We ran r²SCAN+D3(BJ) on C₈H₈OS₂ (space group P1̄) and found that its conventional cell volume is 388.1 Å³ and its number of formula units Z is 2. When indium monoselenide (InSe) (space group Pnnm) is calculated with rev-vdW-DF2, the volume of the unit cell is 211.6 Å³ and the number of formula units Z is 4. When Pb₄SSe₂Te (space group Pm) is calculated with rev-vdW-DF2, the unit cell volume is 243.0 Å³, the number of formula units Z is 1 and the volume per atom is 30.37 Å³. We ran hybrid DFT (HSE06) on Ti₃C₂ (space group R3̄c) and found that its cell volume (hexagonal axes) is 352.2 Å³ and its number of atoms in the cell is 30. We ran DFT (r2SCAN) on Ti₃Mo (space group Cmcm) and found that its conventional cell volume is 263.0 Å³ and its number of formula units Z is 4. When Fe5Co4B2 (space group I41/amd) is calculated with DFT (r2SCAN), the unit cell volume is 450.6 Å³ and the number of formula units Z is 4. We ran r²SCAN-L on V3C2 (space group P4/mbm) and found that its volume of the unit cell (10 atoms) is 93.26 Å³. We ran OFR2 on Mg6ZnAl (space group Amm2) and found that its conventional cell volume (16 atoms) is 317.7 Å³. When Ca3MgNi (space group C2/m) is calculated with DFT (r2SCAN), the unit cell volume (20 atoms) is 617.0 Å³. When Sc₇N (space group P6₃/mmc) is calculated with DFT (r2SCAN), the cell volume V (Z = 2) is 344.5 Å³. We ran r²SCAN+U on BaLaCoPdO6 (space group R-3) and found that its unit cell volume (hexagonal axes, Z = 6) is 773.4 Å³. We ran DFT (r2SCAN) on Ba₃AlSn₂ (space group Pnma) and found that its unit cell volume (Z = 4) is 948.0 Å³. When HfAuZn₄ (space group P6/mmm) is calculated with r²SCAN+SOC, the cell volume is 94.13 Å³ and the number of formula units Z is 1. We ran hybrid DFT (HSE06) on LaGaTeSe (space group Pm) and found that its unit cell volume (12 atoms) is 325.8 Å³. When ordered Zr₀.₂₅Ti₀.₇₅N (space group P4/mmm) is calculated with DFT-PBEsol, the cell volume V (8 atoms) is 80.23 Å³ and the volume per atom is 10.03 Å³. We ran DFT (r2SCAN) on Sr₂Pd₂Cd (space group Immm) and found that its unit-cell volume is 254.3 Å³ and its number of formula units Z is 2. When LiCd₂InTe₄ (space group I4̄2m) is calculated with r²SCAN+rVV10, the unit cell volume (Z = 2) is 542.6 Å³. We ran DFT (LDA) on Ba₂La₂O₂S₃ (space group C2/m) and found that its cell volume is 436.6 Å³ and its number of formula units Z is 2. We ran DFT-PBE on AlIn₅PNAs₃Sb (space group P1) and found that its unit cell volume is 315.1 Å³, its number of atoms in the cell is 12 and its volume per atom is 26.25 Å³. We ran DFT (r2SCAN) on Pb3Re3O11 (space group Pn-3) and found that its cell volume (Z = 4) is 881.3 Å³ and its volume per atom is 12.96 Å³. When LaZn2GeC (space group Cmcm) is calculated with MACE-MPA-0 (machine-learned potential), the unit cell volume (Z = 4) is 356.6 Å³. When NaCuZnTe₂ (space group P4̄m2) is calculated with SCAN, the unit cell volume is 126.5 Å³, the number of formula units Z is 1 and the volume per atom is 25.30 Å³. When BaPdPb₃ (space group I4mm) is calculated with DFT (LDA), the volume of the conventional unit cell (Z = 2) is 282.3 Å³. When Mg2GeSiO6 (space group P21/c) is calculated with DFT-PBEsol, the volume of the unit cell (20 atoms) is 174.3 Å³.